Computed values

Calculations on TiRhPdAu (Pmmm) with r²SCAN (remark: metallic, and in good metals electrons carry most of the heat) yield a bulk over shear modulus of 2.13, a longitudinal sound speed of 5.22 km/s, a transverse sound speed of 2.80 km/s, a mean sound speed of 3.13 km/s, a Debye temperature of 377 K and a minimum lattice thermal conductivity of 0.99 W/(m K). Calculations on Hf1 Rh4 Zn3 (P4/mmm) with r²SCAN (remark: metallic, and in good metals electrons carry most of the heat) yield a bulk over shear modulus of 2.35, a longitudinal sound speed of 5.18 km/s, a transverse sound speed of 2.70 km/s, a mean sound speed of 3.02 km/s, a Debye temperature of 371 K and a minimum lattice thermal conductivity of 1.0 W/(m K). With r²SCAN, we obtain for Ag1 Zn3 (Cmcm) (remark: metallic, and in good metals electrons carry most of the heat) a bulk over shear modulus of 2.33, a longitudinal sound speed of 4.31 km/s, a transverse sound speed of 2.25 km/s, a mean sound speed of 2.52 km/s, a Debye temperature of 305 K and a minimum lattice thermal conductivity of 0.81 W/(m K). With r²SCAN, we obtain for Al4 Ni1 Rh2 (R-3m) (remark: metallic, and in good metals electrons carry most of the heat) a bulk over shear modulus of 2.01, a longitudinal sound speed of 6.66 km/s, a transverse sound speed of 3.64 km/s, a mean sound speed of 4.06 km/s, a Debye temperature of 499 K and a minimum lattice thermal conductivity of 1.3 W/(m K). With r²SCAN, we obtain for Nb2 Pt9 Zn1 (P4/mmm) (remark: metallic, and in good metals electrons carry most of the heat) a bulk over shear modulus of 2.45, a longitudinal sound speed of 4.65 km/s, a transverse sound speed of 2.39 km/s, a mean sound speed of 2.67 km/s, a Debye temperature of 320 K and a minimum lattice thermal conductivity of 0.85 W/(m K). With r²SCAN, we obtain for Ag2 Mg1 Zn2 (C2/m) (remark: metallic, and in good metals electrons carry most of the heat) a bulk over shear modulus of 4.01, a longitudinal sound speed of 3.87 km/s, a transverse sound speed of 1.67 km/s, a mean sound speed of 1.89 km/s, a Debye temperature of 222 K and a minimum lattice thermal conductivity of 0.63 W/(m K). Calculations on YNbCo4B4 (P4/mmm) with r²SCAN (remark: metallic, and in good metals electrons carry most of the heat) yield a bulk over shear modulus of 1.39, a longitudinal sound speed of 7.35 km/s, a transverse sound speed of 4.45 km/s, a mean sound speed of 4.92 km/s, a Debye temperature of 666 K and a minimum lattice thermal conductivity of 1.9 W/(m K). With r²SCAN, we obtain for Bi2 Mg1 O6 Zr1 (R3) a bulk over shear modulus of 2.51, a longitudinal sound speed of 4.12 km/s, a transverse sound speed of 2.10 km/s, a mean sound speed of 2.35 km/s, a Debye temperature of 293 K and a minimum lattice thermal conductivity of 0.81 W/(m K). With r2SCAN+U, we obtain for SrMgCoF6 (P-31c) a bulk over shear modulus of 2.53, a longitudinal sound speed of 5.51 km/s, a transverse sound speed of 2.80 km/s, a mean sound speed of 3.14 km/s, a Debye temperature of 388 K and a minimum lattice thermal conductivity of 1.1 W/(m K). Calculations on Cs2 S10 Sb2 Sn3 (P21/c) with r2SCAN+rVV10 yield a bulk over shear modulus of 1.51, a longitudinal sound speed of 2.84 km/s, a transverse sound speed of 1.69 km/s, a mean sound speed of 1.87 km/s, a Debye temperature of 181 K and a minimum lattice thermal conductivity of 0.37 W/(m K). Calculations on Ti3Ni4As4 (I-42m) with r²SCAN yield a bulk over shear modulus of 1.94, a longitudinal sound speed of 6.08 km/s, a transverse sound speed of 3.36 km/s, a mean sound speed of 3.75 km/s, a Debye temperature of 446 K and a minimum lattice thermal conductivity of 1.1 W/(m K). Calculations on Au1 Cu4 Ni1 (C2/m) with r²SCAN (remark: metallic, and in good metals electrons carry most of the heat) yield a bulk over shear modulus of 3.38, a longitudinal sound speed of 4.55 km/s, a transverse sound speed of 2.10 km/s, a mean sound speed of 2.36 km/s, a Debye temperature of 305 K and a minimum lattice thermal conductivity of 0.91 W/(m K). Calculations on Ir3 Rh3 W2 (Amm2) with r²SCAN (remark: metallic, and in good metals electrons carry most of the heat) yield a bulk over shear modulus of 1.95, a longitudinal sound speed of 5.66 km/s, a transverse sound speed of 3.13 km/s, a mean sound speed of 3.48 km/s, a Debye temperature of 428 K and a minimum lattice thermal conductivity of 1.1 W/(m K). Calculations on Au1 In2 Y3 (P4/mmm) with r²SCAN (remark: metallic, and in good metals electrons carry most of the heat) yield a bulk over shear modulus of 2.20, a longitudinal sound speed of 3.86 km/s, a transverse sound speed of 2.05 km/s, a mean sound speed of 2.29 km/s, a Debye temperature of 232 K and a minimum lattice thermal conductivity of 0.51 W/(m K). Calculations on Ni1 Te1 Zn1 (R3m) with r2SCAN+rVV10 (remark: metallic, and in good metals electrons carry most of the heat) yield a bulk over shear modulus of 2.26, a longitudinal sound speed of 3.21 km/s, a transverse sound speed of 1.69 km/s, a mean sound speed of 1.89 km/s, a Debye temperature of 210 K and a minimum lattice thermal conductivity of 0.51 W/(m K). With r2SCAN+U, we obtain for Mn2 O6 Sr3 (R-3c) a bulk over shear modulus of 1.71, a longitudinal sound speed of 6.37 km/s, a transverse sound speed of 3.65 km/s, a mean sound speed of 4.06 km/s, a Debye temperature of 510 K and a minimum lattice thermal conductivity of 1.4 W/(m K). With r²SCAN, we obtain for La1 Mo1 O6 Sc1 (P312) a bulk over shear modulus of 2.68, a longitudinal sound speed of 6.39 km/s, a transverse sound speed of 3.19 km/s, a mean sound speed of 3.58 km/s, a Debye temperature of 444 K and a minimum lattice thermal conductivity of 1.2 W/(m K). Calculations on Y2Ni3AlSi4 (P-4m2) with r²SCAN (remark: metallic, and in good metals electrons carry most of the heat) yield a bulk over shear modulus of 1.88, a longitudinal sound speed of 6.63 km/s, a transverse sound speed of 3.70 km/s, a mean sound speed of 4.12 km/s, a Debye temperature of 494 K and a minimum lattice thermal conductivity of 1.3 W/(m K). With r2SCAN+U+rVV10, we obtain for F6 Sn2 V1 (C2/m) a bulk over shear modulus of 2.02, a longitudinal sound speed of 3.31 km/s, a transverse sound speed of 1.81 km/s, a mean sound speed of 2.02 km/s, a Debye temperature of 246 K and a minimum lattice thermal conductivity of 0.65 W/(m K). Calculations on La1 O3 Y1 (C2) with r²SCAN yield a bulk over shear modulus of 2.56, a longitudinal sound speed of 5.98 km/s, a transverse sound speed of 3.03 km/s, a mean sound speed of 3.40 km/s, a Debye temperature of 396 K and a minimum lattice thermal conductivity of 1.0 W/(m K). Calculations on Cs3 H5 Mn1 (I4/mcm) with r²SCAN yield a bulk over shear modulus of 1.49, a longitudinal sound speed of 2.60 km/s, a transverse sound speed of 1.55 km/s, a mean sound speed of 1.72 km/s, a Debye temperature of 177 K and a minimum lattice thermal conductivity of 0.38 W/(m K). With r2SCAN+U, we obtain for KMnCl3·2H2O (P-1) a bulk over shear modulus of 2.34, a longitudinal sound speed of 3.75 km/s, a transverse sound speed of 1.96 km/s, a mean sound speed of 2.19 km/s, a Debye temperature of 259 K and a minimum lattice thermal conductivity of 0.67 W/(m K). Calculations on Nb1 Pt9 Sn2 (P4/mmm) with r²SCAN (remark: metallic, and in good metals electrons carry most of the heat) yield a bulk over shear modulus of 3.39, a longitudinal sound speed of 4.23 km/s, a transverse sound speed of 1.94 km/s, a mean sound speed of 2.19 km/s, a Debye temperature of 258 K and a minimum lattice thermal conductivity of 0.71 W/(m K). With r²SCAN, we obtain for Co2 Sn3 (P63/mmc) (remark: metallic, and in good metals electrons carry most of the heat) a bulk over shear modulus of 1.80, a longitudinal sound speed of 4.44 km/s, a transverse sound speed of 2.51 km/s, a mean sound speed of 2.79 km/s, a Debye temperature of 312 K and a minimum lattice thermal conductivity of 0.74 W/(m K). Calculations on C12H8Ag2N4 (C2/c) with r2SCAN+rVV10 yield a bulk over shear modulus of 3.03, a longitudinal sound speed of 4.51 km/s, a transverse sound speed of 2.16 km/s, a mean sound speed of 2.43 km/s, a Debye temperature of 335 K and a minimum lattice thermal conductivity of 1.1 W/(m K). With r2SCAN+rVV10, we obtain for Ba2 Ge1 Rh2 Si1 (P4mm) (remark: metallic, and in good metals electrons carry most of the heat) a bulk over shear modulus of 1.60, a longitudinal sound speed of 3.29 km/s, a transverse sound speed of 1.92 km/s, a mean sound speed of 2.13 km/s, a Debye temperature of 209 K and a minimum lattice thermal conductivity of 0.43 W/(m K). With r²SCAN, we obtain for Ir3 Mg4 Zn1 (I4/mmm) (remark: metallic, and in good metals electrons carry most of the heat) a bulk over shear modulus of 2.01, a longitudinal sound speed of 4.61 km/s, a transverse sound speed of 2.52 km/s, a mean sound speed of 2.81 km/s, a Debye temperature of 339 K and a minimum lattice thermal conductivity of 0.88 W/(m K). With r²SCAN, we obtain for SrRu2Ga2C (P4/mmm) (remark: metallic, and in good metals electrons carry most of the heat) a bulk over shear modulus of 1.43, a longitudinal sound speed of 5.93 km/s, a transverse sound speed of 3.57 km/s, a mean sound speed of 3.95 km/s, a Debye temperature of 465 K and a minimum lattice thermal conductivity of 1.1 W/(m K). With r²SCAN, we obtain for Mg2TeS4 (Fdd2) a bulk over shear modulus of 2.35, a longitudinal sound speed of 4.70 km/s, a transverse sound speed of 2.45 km/s, a mean sound speed of 2.74 km/s, a Debye temperature of 293 K and a minimum lattice thermal conductivity of 0.69 W/(m K). Calculations on Pt9Al2Sn (P4/mmm) with r²SCAN (remark: metallic, and in good metals electrons carry most of the heat) yield a bulk over shear modulus of 2.69, a longitudinal sound speed of 4.50 km/s, a transverse sound speed of 2.24 km/s, a mean sound speed of 2.52 km/s, a Debye temperature of 302 K and a minimum lattice thermal conductivity of 0.81 W/(m K). Calculations on Au1 Ba2 Pd1 Sr6 (Fm-3m) with r²SCAN (remark: metallic, and in good metals electrons carry most of the heat) yield a bulk over shear modulus of 1.74, a longitudinal sound speed of 2.94 km/s, a transverse sound speed of 1.68 km/s, a mean sound speed of 1.87 km/s, a Debye temperature of 153 K and a minimum lattice thermal conductivity of 0.27 W/(m K). Calculations on Ba1 Cu2 Si2 (Cmcm) with r²SCAN (remark: metallic, and in good metals electrons carry most of the heat) yield a bulk over shear modulus of 2.49, a longitudinal sound speed of 4.19 km/s, a transverse sound speed of 2.14 km/s, a mean sound speed of 2.40 km/s, a Debye temperature of 260 K and a minimum lattice thermal conductivity of 0.62 W/(m K).